First-principles data

Bi1 Fe1 Nb1 O6 Sr1 (R3, No. 146), -1.5% biaxial strain in the (0001) plane by PBEsol+SOC -> largest atomic spin magnetic moment 3.560 Bohr magnetons, largest single-atom μ_orb (magnitude) 0.085 Bohr magnetons